Simulation summary

Crystal  Symmetry  Functional  Result
Ti8VBi2  C2/m  DFT-r2SCAN  Ti 3d projected DOS at the Fermi level (states/eV per Ti atom) 0.71; V 3d projected DOS at the Fermi level (states/eV per V atom) 0.42; Bi 6s projected DOS at the Fermi level (states/eV per Bi atom) 0.009; Bi 6p projected DOS at the Fermi level (states/eV per Bi atom) 0.076
orthorhombic Hf2TiN  Immm, No. 71  DFT-r2SCAN  Hf 5d projected DOS at the Fermi level (states/eV per Hf atom) 0.46; Ti 3d projected DOS at the Fermi level (states/eV per Ti atom) 0.75; N 2p projected DOS at the Fermi level (states/eV per N atom) 0.038
orthorhombic Sc6Ru5Ag  Immm, No. 71  DFT-r2SCAN  Sc 3d projected DOS at the Fermi level (states/eV per Sc atom) 0.47; Ru 4d projected DOS at the Fermi level (states/eV per Ru atom) 0.37; Ag 4d projected DOS at the Fermi level (states/eV per Ag atom) 0.042
Y5Pd2Al  I4/mcm  DFT-r2SCAN  Y 4d projected DOS at the Fermi level (states/eV per Y atom) 1.12; Pd 4d projected DOS at the Fermi level (states/eV per Pd atom) 0.14; Al 3p projected DOS at the Fermi level (states/eV per Al atom) 0.63
orthorhombic Sr3Ag2Bi3  Cmcm, No. 63  r2SCAN+rVV10  Sr 4d projected DOS at the Fermi level (states/eV per Sr atom) 0.21; Ag 4d projected DOS at the Fermi level (states/eV per Ag atom) 0.056; Bi 6s projected DOS at the Fermi level (states/eV per Bi atom) 0.022; Bi 6p projected DOS at the Fermi level (states/eV per Bi atom) 0.47
monoclinic VFe5Rh6  P2/m, No. 10  DFT-r2SCAN  V 3d projected DOS at the Fermi level (states/eV per V atom) 1.16; Fe 3d projected DOS at the Fermi level (states/eV per Fe atom) 0.66; Rh 4d projected DOS at the Fermi level (states/eV per Rh atom) 0.34
rhombohedral Sc2ZrFe9  R-3m, No. 166  DFT-r2SCAN  Sc 3d projected DOS at the Fermi level (states/eV per Sc atom) 0.34; Zr 4d projected DOS at the Fermi level (states/eV per Zr atom) 0.38; Fe 3d projected DOS at the Fermi level (states/eV per Fe atom) 0.45
tetragonal BaAg2Bi2  P4/nmm, No. 129  r2SCAN+rVV10  Ba 5d projected DOS at the Fermi level (states/eV per Ba atom) 0.24; Ag 4d projected DOS at the Fermi level (states/eV per Ag atom) 0.077; Bi 6s projected DOS at the Fermi level (states/eV per Bi atom) 0.021; Bi 6p projected DOS at the Fermi level (states/eV per Bi atom) 0.51
tetragonal NiPdPtAl  I-4m2, No. 119  DFT-r2SCAN  Ni 3d projected DOS at the Fermi level (states/eV per Ni atom) 1.13; Pd 4d projected DOS at the Fermi level (states/eV per Pd atom) 0.25; Pt 5d projected DOS at the Fermi level (states/eV per Pt atom) 0.31; Al 3p projected DOS at the Fermi level (states/eV per Al atom) 0.25
Ba4Cu2Si21  Ama2  DFT-r2SCAN  Ba 5d projected DOS at the Fermi level (states/eV per Ba atom) 0.26; Cu 3d projected DOS at the Fermi level (states/eV per Cu atom) 0.027; Si 3p projected DOS at the Fermi level (states/eV per Si atom) 0.12
tetragonal NiPdCu2  P4/mmm, No. 123  DFT-r2SCAN  Ni 3d projected DOS at the Fermi level (states/eV per Ni atom) 1.13; Pd 4d projected DOS at the Fermi level (states/eV per Pd atom) 0.27; Cu 3d projected DOS at the Fermi level (states/eV per Cu atom) 0.23
monoclinic ordered RhSn0.25Ge0.75  Pm, No. 6  DFT-r2SCAN  Rh 4d projected DOS at the Fermi level (states/eV per Rh atom) 0.51; Sn 5s projected DOS at the Fermi level (states/eV per Sn atom) 0.068; Sn 5p projected DOS at the Fermi level (states/eV per Sn atom) 0.36; Ge 4s projected DOS at the Fermi level (states/eV per Ge atom) 0.059; Ge 4p projected DOS at the Fermi level (states/eV per Ge atom) 0.34
hexagonal Ti6GeBi2  P-62m, No. 189  DFT-r2SCAN  Ti 3d projected DOS at the Fermi level (states/eV per Ti atom) 0.81; Ge 4s projected DOS at the Fermi level (states/eV per Ge atom) 0.003; Ge 4p projected DOS at the Fermi level (states/eV per Ge atom) 0.062; Bi 6s projected DOS at the Fermi level (states/eV per Bi atom) 0.003; Bi 6p projected DOS at the Fermi level (states/eV per Bi atom) 0.039
Ni4Rh3Zn  I4/mmm  DFT-r2SCAN  Ni 3d projected DOS at the Fermi level (states/eV per Ni atom) 0.80; Rh 4d projected DOS at the Fermi level (states/eV per Rh atom) 0.91; Zn 3d projected DOS at the Fermi level (states/eV per Zn atom) 0.033
VNi6Pd  P4/mmm  DFT-r2SCAN  V 3d projected DOS at the Fermi level (states/eV per V atom) 0.90; Ni 3d projected DOS at the Fermi level (states/eV per Ni atom) 1.18; Pd 4d projected DOS at the Fermi level (states/eV per Pd atom) 0.72
NbAg4Zn5  P4/mmm  DFT-r2SCAN  Nb 4d projected DOS at the Fermi level (states/eV per Nb atom) 0.85; Ag 4d projected DOS at the Fermi level (states/eV per Ag atom) 0.037; Zn 3d projected DOS at the Fermi level (states/eV per Zn atom) 0.007
triclinic ScMo6S8  P1, No. 1  DFT-r2SCAN  Sc 3d projected DOS at the Fermi level (states/eV per Sc atom) 0.22; Mo 4d projected DOS at the Fermi level (states/eV per Mo atom) 0.85; S 3p projected DOS at the Fermi level (states/eV per S atom) 0.24
tetragonal AgAu2Bi  P4/mmm, No. 123  DFT-r2SCAN  Ag 4d projected DOS at the Fermi level (states/eV per Ag atom) 0.061; Au 5d projected DOS at the Fermi level (states/eV per Au atom) 0.096; Bi 6s projected DOS at the Fermi level (states/eV per Bi atom) 0.022; Bi 6p projected DOS at the Fermi level (states/eV per Bi atom) 0.71
orthorhombic Pd7Pt2Ga2  Imm2, No. 44  DFT-r2SCAN  Pd 4d projected DOS at the Fermi level (states/eV per Pd atom) 0.52; Pt 5d projected DOS at the Fermi level (states/eV per Pt atom) 1.00; Ga 4s projected DOS at the Fermi level (states/eV per Ga atom) 0.069; Ga 4p projected DOS at the Fermi level (states/eV per Ga atom) 0.17
cubic ZrCoRuSn  F-43m, No. 216  DFT-r2SCAN  Zr 4d projected DOS at the Fermi level (states/eV per Zr atom) 0.33; Co 3d projected DOS at the Fermi level (states/eV per Co atom) 0.30; Ru 4d projected DOS at the Fermi level (states/eV per Ru atom) 0.40; Sn 5s projected DOS at the Fermi level (states/eV per Sn atom) 0.016; Sn 5p projected DOS at the Fermi level (states/eV per Sn atom) 0.21
orthorhombic SrAcPd2  Amm2, No. 38  DFT-r2SCAN  Sr 4d projected DOS at the Fermi level (states/eV per Sr atom) 0.42; Ac 6d projected DOS at the Fermi level (states/eV per Ac atom) 0.80; Ac 5f projected DOS at the Fermi level (states/eV per Ac atom) 0.11; Pd 4d projected DOS at the Fermi level (states/eV per Pd atom) 0.093
orthorhombic WMnCo  Imma, No. 74  DFT-r2SCAN  W 5d projected DOS at the Fermi level (states/eV per W atom) 0.61; Mn 3d projected DOS at the Fermi level (states/eV per Mn atom) 0.31; Co 3d projected DOS at the Fermi level (states/eV per Co atom) 0.60
cubic AgRh5Se8  F-43m, No. 216  DFT-r2SCAN  Ag 4d projected DOS at the Fermi level (states/eV per Ag atom) 0.085; Rh 4d projected DOS at the Fermi level (states/eV per Rh atom) 0.52; Se 4p projected DOS at the Fermi level (states/eV per Se atom) 0.36
WAl12  Im-3  DFT-r2SCAN  W 5d projected DOS at the Fermi level (states/eV per W atom) 0.48; Al 3p projected DOS at the Fermi level (states/eV per Al atom) 0.18
BaPdGa4  Pmma  DFT-r2SCAN  Ba 5d projected DOS at the Fermi level (states/eV per Ba atom) 0.27; Pd 4d projected DOS at the Fermi level (states/eV per Pd atom) 0.16; Ga 4s projected DOS at the Fermi level (states/eV per Ga atom) 0.073; Ga 4p projected DOS at the Fermi level (states/eV per Ga atom) 0.24
orthorhombic CaCu2  Imma, No. 74  DFT-r2SCAN  Ca 3d projected DOS at the Fermi level (states/eV per Ca atom) 0.35; Cu 3d projected DOS at the Fermi level (states/eV per Cu atom) 0.060
tetragonal Sr2Ag4AlSn3  P-4m2, No. 115  DFT-r2SCAN  Sr 4d projected DOS at the Fermi level (states/eV per Sr atom) 0.42; Ag 4d projected DOS at the Fermi level (states/eV per Ag atom) 0.078; Al 3p projected DOS at the Fermi level (states/eV per Al atom) 0.47; Sn 5s projected DOS at the Fermi level (states/eV per Sn atom) 0.039; Sn 5p projected DOS at the Fermi level (states/eV per Sn atom) 0.63
orthorhombic Y2Au  Pnma, No. 62  DFT-r2SCAN  Y 4d projected DOS at the Fermi level (states/eV per Y atom) 0.95; Au 5d projected DOS at the Fermi level (states/eV per Au atom) 0.072
orthorhombic Sc7Si2Te2  Imm2, No. 44  DFT-r2SCAN  Sc 3d projected DOS at the Fermi level (states/eV per Sc atom) 0.77; Si 3p projected DOS at the Fermi level (states/eV per Si atom) 0.11; Te 5s projected DOS at the Fermi level (states/eV per Te atom) 0.006; Te 5p projected DOS at the Fermi level (states/eV per Te atom) 0.062
orthorhombic FeNi2B  Pnma, No. 62  DFT-r2SCAN  Fe 3d projected DOS at the Fermi level (states/eV per Fe atom) 0.72; Ni 3d projected DOS at the Fermi level (states/eV per Ni atom) 0.49; B 2p projected DOS at the Fermi level (states/eV per B atom) 0.23
orthorhombic LaAuAl2  Cmcm, No. 63  DFT-r2SCAN  La 5d projected DOS at the Fermi level (states/eV per La atom) 0.38; La 4f projected DOS at the Fermi level (states/eV per La atom) 0.055; Au 5d projected DOS at the Fermi level (states/eV per Au atom) 0.047; Al 3p projected DOS at the Fermi level (states/eV per Al atom) 0.14
cubic NdMgNi4  F-43m, No. 216  DFT-r2SCAN  Nd 5d projected DOS at the Fermi level (states/eV per Nd atom) 0.24; Ni 3d projected DOS at the Fermi level (states/eV per Ni atom) 0.65